Calculated properties

[r²SCAN] Th3Ti2N6 (I4/mmm): conventional cell volume (Z = 2) = 305.8 Å³